{"compound": "Zn2SnAs3", "space_group": "Cc", "system": "neutral Sn vacancy, 36-atom cell, from the pure elements", "method": "SOGGA11", "remark": "doubtful: it includes the strain energy of another functional's geometry", "formation energy [eV]": 1.08}
{"compound": "Sc₂HfFe", "space_group": "Pnma, orthorhombic", "method": "r²SCAN", "states at the Fermi level per eV per atom of its element (Sc 3d)": 0.57, "states at the Fermi level per eV per atom of its element (Hf 5d)": 0.82, "states at the Fermi level per eV per atom of its element (Fe 3d)": 0.56}
{"compound": "TiSnTe₄", "space_group": "P2/m, monoclinic", "method": "r2SCAN+rVV10", "computed layer band gap [eV]": 0.00}
{"compound": "melt-quenched amorphous Si₀.₈Al₀.₂O₀.₃₈N₁.₀₂", "method": "r2SCAN+rVV10", "remark": "a learned potential made the glass", "density [g/cm³]": 2.945, "Young's modulus [GPa]": 215.847, "mean coordination of the cations": 4.088, "mean bond length [Å]": 1.751, "formation energy [eV/atom]": -1.571}
{"compound": "BaSi₇N₁₀", "space_group": "Pc, monoclinic", "system": "free holes", "method": "HSE06 + SOC", "Seebeck coefficient at 600 K (doping 1e+18 per cm³) [μV/K]": 729, "Seebeck coefficient at 600 K (doping 1e+19 per cm³) [μV/K]": 531, "Seebeck coefficient at 600 K (doping 1e+20 per cm³) [μV/K]": 333, "Seebeck coefficient at 600 K (doping 1e+21 per cm³) [μV/K]": 140}
{"compound": "Ti₄P₂N₃", "space_group": "P6₃/mmc, hexagonal", "method": "r²SCAN", "bulk modulus [GPa]": 216}
{"compound": "BaNi₂(PO₄)₂", "space_group": "R3̄, rhombohedral", "system": "neutral missing nickel atom (v_Ni), nickel-rich environment", "method": "r2SCAN+U", "change of net moment [μB]": 0.0}
{"compound": "CaHf₂P₃", "space_group": "P3̄m1, trigonal", "method": "r²SCAN", "elastic constant (C11) [GPa]": 204, "elastic constant (C12) [GPa]": 51.8, "elastic constant (C13) [GPa]": 64.3, "elastic constant (C33) [GPa]": 184, "elastic constant (C44) [GPa]": 87.2, "elastic constant (C14) [GPa]": 27.5}